Within HSE06, orthorhombic In$_{11}$O$_{48}$TiW$_{12}$ (Cmmm) is found to have a volumetric mass density of 8.30 g cm⁻³ and an energy relative to competing phases of 78 meV atom⁻¹.
Ge3N4 (I-42m) was studied in r2SCAN, where its volumetric mass density equals 5.44 g cm⁻³ and its crystal binding energy relative to isolated atoms equals 4.43 eV/atom. As measured, Ge3N4 (rhombohedral, R-3) has a density of 5.25 g/cm³ (pycnometry).
Within r2SCAN+U, Na3MgFe2(PO4)3 (C2/c) is found to have a volumetric mass density of 3.45 g cm⁻³.
Within r2SCAN+rVV10, hexagonal InPt$_6$Te$_{10}$ (P6$_3$/mmc) (ISPIN = 1) is found to have a volumetric mass density of 10.29 g cm⁻³, a crystal binding energy relative to isolated atoms of 4.23 eV/atom and a density of states at the Fermi energy of 0.354 per eV per atom.
Sr3Pt4Sb4 (Immm) was studied in r2SCAN+rVV10, where its volumetric mass density equals 9.21 g cm⁻³.
Within r2SCAN, Mn5As4 (Cmc21) is found to have a volumetric mass density of 6.13 g cm⁻³, a crystal binding energy relative to isolated atoms of 3.48 eV/atom and a density of states at the Fermi energy of 0.35 per eV per atom.
Within r2SCAN, Mg2V8O15 (C2/c) is found to have a volumetric mass density of 4.68 g cm⁻³, an energy relative to competing phases of 15 meV atom⁻¹, a crystal binding energy relative to isolated atoms of 6.05 eV/atom and a density of states at the Fermi energy of 0.35 per eV per atom.
Within r2SCAN, tetragonal Ba$_3$Mn$_2$S$_6$ (I4/mmm) is found to have a volumetric mass density of 4.22 g cm⁻³, an energy relative to competing phases of 31 meV atom⁻¹, a crystal binding energy relative to isolated atoms of 4.50 eV/atom and a density of states at the Fermi energy of 0.34 per eV per atom.
triclinic Au$_7$Pd$_4$Y (P-1) was studied in r2SCAN, where its volumetric mass density equals 15.19 g cm⁻³, its energy relative to competing phases equals 33 meV atom⁻¹, its crystal binding energy relative to isolated atoms equals 4.04 eV/atom and its density of states at the Fermi energy equals 0.32 per eV per atom.
Within r2SCAN, monoclinic CoGa$_4$Pd$_7$ (P2$_1$/m) is found to have a volumetric mass density of 10.43 g cm⁻³, an energy relative to competing phases of 46 meV atom⁻¹, a crystal binding energy relative to isolated atoms of 4.28 eV/atom and a density of states at the Fermi energy of 0.35 per eV per atom.
tetragonal CoNiZr$_4$ (I422) was studied in r2SCAN, where its volumetric mass density equals 7.33 g cm⁻³.
Within r2SCAN+rVV10, non-crystalline Ti$_{24.8}$Ta$_{4.8}$Zn$_{4.4}$O$_{66}$ (remark: a learned potential made the glass) is found to have a specific mass of 4.83 g cm⁻³.
Within r2SCAN, trigonal CrH$_6$K$_2$Li (P-3m1) is found to have a volumetric mass density of 1.70 g cm⁻³, an energy relative to competing phases of -27 meV atom⁻¹ and a crystal binding energy relative to isolated atoms of 2.41 eV/atom.
Within r2SCAN, tetragonal barium dicarbide (I4/mmm) is found to have a volumetric mass density of 3.86 g cm⁻³ and a crystal binding energy relative to isolated atoms of 5.84 eV/atom. In experiments on it, the density is 3.895 g/cm³ (tetragonal, X-ray).
Within r2SCAN+rVV10, non-crystalline Si$_{23}$P$_7$Sr$_{3.3}$O$_{66.7}$ (remark: a learned potential made the glass) is found to have a gravimetric density of 2.542 g cm⁻³, an elastic modulus of 56.061 GPa, an average number of nearest neighbors per cation of 4.244, an average bond length d$_{avg}$ of 1.747 angstrom and a formation energy relative to the pure elements of -2.854 eV/atom.
orthorhombic Cu$_5$Ir (Cmmm) was studied in PBEsol, where its volumetric mass density equals 11.87 g cm⁻³, its mean distance to the closest neighbouring atom equals 2.518 angstrom, its cell parameter a equals 3.694 angstrom, its b-axis lattice constant equals 10.62 angstrom, its c-axis lattice parameter equals 3.638 angstrom and its average Cu-site bond length (12 nearest neighbors) equals 2.560 angstrom.
Within r2SCAN+rVV10, cubic strontium metaniobate (SrNb$_2$O$_6$) (Fm-3m) is found to have a volumetric mass density of 4.98 g cm⁻³, an energy relative to competing phases of 90 meV atom⁻¹ and a crystal binding energy relative to isolated atoms of 6.71 eV/atom. Measurements on SrNb2O6 (monoclinic, P21/c) find a density of 5.11 g/cm³ (298 K).
Within r2SCAN, tetragonal Au$_3$Mn$_2$Si (P4/nmm) is found to have a volumetric mass density of 12.44 g cm⁻³, an energy relative to competing phases of 190 meV atom⁻¹, a crystal binding energy relative to isolated atoms of 3.66 eV/atom and a density of states at the Fermi energy of 0.30 per eV per atom.
Na2AgPS4 (I-4) was studied in HSE06, where its volumetric mass density equals 2.894 g cm⁻³, its mean distance to the closest neighbouring atom equals 2.326 angstrom, its cell parameter a equals 7.005 angstrom, its c-axis lattice parameter equals 7.320 angstrom and its average P-site bond length (4 nearest neighbors) equals 2.043 angstrom.
Within r2SCAN, HfFe4Zn (F-43m) is found to have a volumetric mass density of 9.52 g cm⁻³.
orthorhombic Mo$_2$NbRh$_2$W (Imm2) was studied in r2SCAN, where its volumetric mass density equals 11.87 g cm⁻³, its mean distance to the closest neighbouring atom equals 2.662 angstrom, its cell parameter a equals 4.976 angstrom, its b-axis lattice constant equals 5.232 angstrom, its c-axis lattice parameter equals 7.251 angstrom and its average Mo-site bond length (6 nearest neighbors) equals 2.535 angstrom.
cubic CuMnPt$_6$ (Fm-3m) was studied in r2SCAN, where its volumetric mass density equals 18.19 g cm⁻³ and its crystal binding energy relative to isolated atoms equals 5.46 eV/atom.
triclinic Hf$_{16}$O$_{48}$WZn$_{15}$ (P1) was studied in r2SCAN, where its volumetric mass density equals 8.45 g cm⁻³, its energy relative to competing phases equals 112 meV atom⁻¹ and its crystal binding energy relative to isolated atoms equals 6.18 eV/atom.
Within r2SCAN, a-ZrSi (atomic ratio Zr:Si = 63:37) (remark: a learned potential made the glass) is found to have a gravimetric density of 5.734 g cm⁻³, an average number of nearest neighbors per atom of 11.813, an average bond length d$_{avg}$ of 3.032 angstrom and a formation energy relative to the pure elements of -0.587 eV/atom.